BaPdS2 (Cmcm)
functional: r²SCAN and r²SCAN+rVV10
highest polar longitudinal frequency: 334 cm-1